## anatase-type O₂Sn
rigid-ion Morse (force field) results
unit cell volume (Z = 4): 158.7 Å³
volume per atom: 13.23 Å³

## orthorhombic AlB₂Fe₂ in Cmmm, No. 65
GGA-PBEsol results
unit-cell volume (10 atoms): 88.97 Å³
volume per atom: 8.897 Å³

## hexagonal MoN₄Zr₃ in P6̄m2, No. 187
GGA-PBE results
conventional cell volume (Z = 1): 92.55 Å³
volume per atom: 11.57 Å³

## trigonal CsNbO₆Te in P312, No. 149
MACE-MPA-0 (machine-learned potential) results
volume of the unit cell: 175.3 Å³
number of formula units Z: 1

## orthorhombic C₂N₂Se in Pbca, No. 61
r2SCAN+D3(BJ) results
unit cell volume: 726.8 Å³
number of formula units Z: 8

## tetragonal GeSeU in I4/mmm, No. 139
GGA-PBEsol results
unit-cell volume: 244.9 Å³
number of formula units Z: 4

## tetragonal Rh₅Zn in P4/mmm, No. 123
GGA-PBEsol results
cell volume: 80.62 Å³
number of formula units Z: 1

## tetragonal BaSb₂Zn in P4/nmm, No. 129
GGA-PBEsol results
cell volume: 231.2 Å³
number of atoms in the cell: 8

## orthorhombic O₈SiSn₃ in Cmmm, No. 65
GGA-PBE results
volume of the unit cell: 272.2 Å³
number of atoms in the cell: 24

## AuCdGa2 in Cmcm
r²SCAN results
unit cell volume: 303.5 Å³
number of formula units Z: 4

## rhombohedral BrGa₂Sb in R3̄m, No. 166
PET-MAD-S 1.6 (machine-learned potential) results
unit cell volume (hexagonal axes): 306.1 Å³
number of formula units Z: 3
volume per atom: 25.51 Å³

## TaWSe2Te2 in P3m1
PBE+D3(BJ) results
unit cell volume: 269.9 Å³
number of atoms in the cell: 12
volume per atom: 22.49 Å³

## trigonal C₄K₃Ni₂Rb in P3̄m1, No. 164
r2SCAN+rVV10 results
volume of the conventional unit cell (20 atoms): 449.6 Å³

## orthorhombic CuSe₂ in Pnnm, No. 58
r²SCAN results
cell volume V (6 atoms): 117.4 Å³

## rhombohedral AsF₆Rb in R3̄m, No. 166
r²SCAN results
cell volume V (hexagonal axes, Z = 3): 379.4 Å³
volume per atom: 15.81 Å³

## orthorhombic Ni₄P₃Ti₂ in Pnma, No. 62
r2SCAN+rVV10 results
conventional cell volume (36 atoms): 428.8 Å³

## tetragonal GaInO₃ in I4/mcm, No. 140
SevenNet-0 (machine-learned potential) results
unit-cell volume: 227.7 Å³
number of formula units Z: 4

## La4Ga3IrO12 in P21/c
r²SCAN results
unit-cell volume (40 atoms): 484.0 Å³

## orthorhombic PRu₂Tb in Pnma, No. 62
r²SCAN results
unit-cell volume (16 atoms): 256.3 Å³

## diamond cubic Si
optB86b-vdW results
cell volume (8 atoms): 162.4 Å³

## cubic AuIr₂ in Fd3̄m, No. 227
GGA-PBEsol results
cell volume (24 atoms): 386.7 Å³

## tetragonal Er₅InNi₂ in I4/mcm, No. 140
GGA-PBE results
unit cell volume: 767.7 Å³
number of atoms in the cell: 32

## orthorhombic AsMn₂RbS in Cmmm, No. 65
r2SCAN+rVV10 results
conventional cell volume: 469.8 Å³
number of atoms in the cell: 20

## monoclinic GaSe₂Tl
HSEsol results
conventional cell volume: 1770 Å³
number of atoms in the cell: 64
volume per atom: 27.66 Å³

## orthorhombic GeO₃Ti in Amm2, No. 38
r²SCAN results
conventional cell volume (10 atoms): 121.7 Å³

## tetragonal AgNi₃Ru₂ in P4/mmm, No. 123
HSE results
cell volume: 75.29 Å³
number of formula units Z: 1

## monoclinic As₃La₆SSe₂ in C2/m, No. 12
r2SCAN+rVV10 results
cell volume V (24 atoms): 679.4 Å³

## orthorhombic Se₂Sr in Pnma, No. 62
MACE-MPA-0 (machine-learned potential) results
remark: doubtful
volume of the conventional unit cell (12 atoms): 361.5 Å³

## orthorhombic GaO₂Ta in Cmcm, No. 63
r²SCAN results
unit cell volume (Z = 40): 2390 Å³
volume per atom: 14.94 Å³

## Cs2CrTiS4 in Fddd
r2SCAN+rVV10 results
volume of the conventional unit cell (Z = 8): 1968 Å³
volume per atom: 30.75 Å³

## hexagonal AgCs₃O in P6₃/mmc, No. 194
r2SCAN+rVV10 results
volume of the conventional unit cell: 379.0 Å³
number of atoms in the cell: 10

## triclinic CuHf₁₃O₄₂Zn₁₄ in P1, No. 1
HSE results
cell volume (70 atoms): 803.6 Å³